Simulation summary

Q: What does DFT-PBEsol give for Ca2V2O7 (C2/m)?
A: The lowest Γ-point phonon frequency excluding acoustic modes (imaginary reported as negative) is 118.5 1/cm, the orientationally averaged electronic relative permittivity εr,∞ is 3.779, the mean coefficient of linear thermal expansion at room temperature is 3.359 ppm/K, the Grüneisen constant γ at room temperature is 0.356, the isobaric heat capacity at room temperature is 206.4 J/(mol K) and the S_298.15 is 227.4 J/(mol K).
Measurements on Ca2V2O7 (P-1) find a heat capacity of 208.8 J/(mol K) (296.03 K) and a standard entropy of 220.5 J/(mol K) (298 K).

Q: What does DFT (r2SCAN) give for Sc₉MgIn₂ (P4/mmm, tetragonal)?
A: The energy above hull (E_hull) is 33 meV per atom, the cohesive energy (E_coh) is 3.79 eV/atom, the N(EF) is 0.78 per eV per atom, the bare linear specific-heat coefficient γb is 22.1 mJ/(mol K²) and the calculated density is 3.87 g/cm³.

Task: estimate the PET-OMAD-S (machine-learned potential) result for VMo₂ (I4/mmm, tetragonal).
Answer: lowest Γ-point phonon frequency excluding acoustic modes (imaginary reported as negative) 202.3 1/cm, mean coefficient of linear thermal expansion at room temperature 5.493 ppm/K, CTE perpendicular to c at room temperature 4.928 ppm/K, linear expansion coefficient α∥c at room temperature 6.623 ppm/K, Grüneisen constant γ at room temperature 1.458 and isobaric heat capacity at room temperature 69.00 J/(mol K)

Q: What does r²SCAN, harmonic, at constant volume give for BaMg₂F₆ (P4/mmm, tetragonal)?
A: The r²SCAN-calculated harmonic lattice heat capacity Cv at 298 K is 191.7 J/(mol K).

Q: What does DFT (r2SCAN) give for MgPtGe₂ (Cmcm, orthorhombic)?
A: The energy above hull (E_hull) is 87 meV per atom, the cohesive energy (E_coh) is 4.19 eV/atom, the N(EF) is 0.26 per eV per atom, the bare linear specific-heat coefficient γb is 2.48 mJ/(mol K²), the calculated density is 8.66 g/cm³ and the formation energy E_f calculated with spin–orbit coupling (SOC) is -0.391 eV/atom.

Q: What does DFT (r2SCAN) give for V2FeGa (F-43m)?
A: The energy above hull (E_hull) is 41 meV per atom, the cohesive energy (E_coh) is 4.40 eV/atom, the N(EF) is 0.12 per eV per atom, the bare linear specific-heat coefficient γb is 1.12 mJ/(mol K²) and the calculated density is 7.28 g/cm³.

Task: estimate the DFT (r2SCAN) result for CaAu₂Ga (P6₃/mmc, hexagonal).
Answer: energy above hull (E_hull) 45 meV per atom, cohesive energy (E_coh) 3.58 eV/atom, N(EF) 0.36 per eV per atom, bare linear specific-heat coefficient γb 3.44 mJ/(mol K²), calculated density 10.18 g/cm³ and formation energy E_f calculated with spin–orbit coupling (SOC) -0.648 eV/atom

Task: estimate the DFT-PBEsol result for ordered Sc₀.₅Al₀.₅N (P4/nmm, tetragonal).
Answer: lowest Γ-point phonon frequency excluding acoustic modes (imaginary reported as negative) 163.9 1/cm, mean coefficient of linear thermal expansion at room temperature 9.500 ppm/K, CTE perpendicular to c at room temperature 12.51 ppm/K, linear expansion coefficient α∥c at room temperature 3.486 ppm/K, Grüneisen constant γ at room temperature 2.098 and isobaric heat capacity at room temperature 36.72 J/(mol K)

Task: estimate the PBEsol+DMFT result for NbV₂P (Cmcm, orthorhombic).
Answer: linear specific heat coefficient γ 6.504 mJ/(mol K²)

Task: estimate the DFT (r2SCAN) result for Ni2Cu2Zn3 (Cmmm).
Answer: energy above hull (E_hull) 72 meV per atom, cohesive energy (E_coh) 3.18 eV/atom, N(EF) 0.33 per eV per atom, bare linear specific-heat coefficient γb 5.39 mJ/(mol K²) and calculated density 8.71 g/cm³

Task: estimate the DFT-PBEsol result for half-Heusler LiAlSi.
Answer: mean coefficient of linear thermal expansion at room temperature 11.37 ppm/K, Grüneisen constant γ at room temperature 1.109, isobaric heat capacity at room temperature 63.69 J/(mol K) and S_298.15 60.87 J/(mol K)

Q: What does r²SCAN+rVV10 give for ScH₂Br (R-3m, rhombohedral)?
A: The lattice vibrational entropy at 50 K is 4.8 J/(mol K), the lattice vibrational entropy at 100 K is 19.2 J/(mol K), the lattice vibrational entropy at 200 K is 45.6 J/(mol K), the lattice vibrational entropy at 298 K is 66.4 J/(mol K), the lattice vibrational entropy at 600 K is 114.4 J/(mol K) and the lattice vibrational entropy at 1000 K is 158.4 J/(mol K).

Q: What does DFT (r2SCAN) give for MnRuRhSb (F-43m)?
A: The energy above hull (E_hull) is 16 meV per atom, the cohesive energy (E_coh) is 4.75 eV/atom, the N(EF) is 0.36 per eV per atom, the bare linear specific-heat coefficient γb is 3.40 mJ/(mol K²), the calculated density is 10.41 g/cm³ and the formation energy E_f calculated with spin–orbit coupling (SOC) is -0.364 eV/atom.

Task: estimate the r²SCAN+U result for CuCrF₆ (R-3, rhombohedral).
Answer: lattice vibrational entropy at 50 K 7.2 J/(mol K), lattice vibrational entropy at 100 K 34.4 J/(mol K), lattice vibrational entropy at 200 K 102.4 J/(mol K), lattice vibrational entropy at 298 K 160.8 J/(mol K), lattice vibrational entropy at 600 K 284.8 J/(mol K) and lattice vibrational entropy at 1000 K 383.2 J/(mol K)

Q: What does DFT (r2SCAN) give for Ca2RhAu (P4/mmm)?
A: The energy above hull (E_hull) is 80 meV per atom, the cohesive energy (E_coh) is 3.81 eV/atom, the N(EF) is 0.26 per eV per atom, the bare linear specific-heat coefficient γb is 2.44 mJ/(mol K²), the calculated density is 7.34 g/cm³ and the formation energy E_f calculated with spin–orbit coupling (SOC) is -0.550 eV/atom.

Task: estimate the PBEsol+DMFT result for RuSn₂ (Fm-3m, cubic).
Answer: linear specific heat coefficient γ 6.600 mJ/(mol K²)

Q: What does r²SCAN+U, harmonic give for Ba₂SrMoO₆ (P2₁/c, monoclinic) (element: Sr)?
A: The ω_upper/ω_lower of the lowest-lying phonon gap (r2SCAN+U, 1 if none) is 1.18, the zero-point vibrational energy (ZPVE) calculated with r2SCAN+U is 51.7 meV per atom, the vibrational entropy at 298 K (r2SCAN+U) is 271 J/(mol K), the centroid of the Sr partial vibrational DOS (r2SCAN+U) is 166 1/cm, the Sr mean force constant ⟨F⟩ from r2SCAN+U is 162 N/m and the RMS displacement of Sr along one axis at 0 K (r2SCAN+U) is 0.0374 Å.

Task: estimate the DFT (r2SCAN) result for NbNiP₂ (P6₃/mmc, hexagonal).
Answer: energy above hull (E_hull) 0.0 meV per atom, cohesive energy (E_coh) 5.28 eV/atom, N(EF) 0.39 per eV per atom, bare linear specific-heat coefficient γb 3.64 mJ/(mol K²) and calculated density 6.32 g/cm³
Experimentally, NbNiP2 (orthorhombic, Pnma) has a density of 6.25 g/cm³ (directly measured density).

Task: estimate the r²SCAN+rVV10 result for Zn₀.₄Ga₀.₃Sn₀.₃O₁.₄₅ glass (remark: a learned potential made the glass).
Answer: phonon entropy at room temperature 2.51 k_B per atom and phonon zero-point energy 65.7 meV per atom

Task: estimate the DFT (r2SCAN) result for kesterite Ag₂ZnGeS₄.
Answer: lattice vibrational entropy at 50 K 49.6 J/(mol K), lattice vibrational entropy at 100 K 112.0 J/(mol K), lattice vibrational entropy at 200 K 210.4 J/(mol K), lattice vibrational entropy at 298 K 280.0 J/(mol K), lattice vibrational entropy at 600 K 412.0 J/(mol K) and lattice vibrational entropy at 1000 K 512.8 J/(mol K)
Experiment gives Ag2ZnGeS4 (phase not stated) a standard entropy of 336.3 J/(mol K) (298.15 K, from equilibrium with GeS, GeS2 and ZnS, extrapolated from about 500 K, EMF of galvanic cells).

Task: estimate the DFT (r2SCAN) result for Co₄GaS₈ (F-43m, cubic).
Answer: energy above hull (E_hull) 42 meV per atom, cohesive energy (E_coh) 4.01 eV/atom, N(EF) 0.77 per eV per atom, bare linear specific-heat coefficient γb 23.7 mJ/(mol K²) and calculated density 4.31 g/cm³

Task: estimate the r²SCAN+U result for Y₃VO₅(OH)₃ (P2₁/m, monoclinic).
Answer: CV,m at 50 K 28 J/(mol K), CV,m at 100 K 96 J/(mol K), CV,m at 200 K 200 J/(mol K), CV,m at 298 K 256 J/(mol K), CV,m at 600 K 320 J/(mol K) and CV,m at 1000 K 340 J/(mol K)

Q: What does DFT (r2SCAN) give for Y₂ZrN₃ (I4/mmm, tetragonal)?
A: The lowest Γ-point phonon frequency excluding acoustic modes (imaginary reported as negative) is 166.7 1/cm, the mean coefficient of linear thermal expansion at room temperature is 7.591 ppm/K, the Grüneisen constant γ at room temperature is 1.770, the isobaric heat capacity at room temperature is 124.44 J/(mol K) and the S_298.15 is 122.52 J/(mol K).

Task: estimate the DFT (r2SCAN) result for NbCo₃Ga₂ (P4/mmm, tetragonal).
Answer: energy above hull (E_hull) 114 meV per atom, cohesive energy (E_coh) 4.56 eV/atom, N(EF) 0.40 per eV per atom, bare linear specific-heat coefficient γb 5.64 mJ/(mol K²) and calculated density 8.93 g/cm³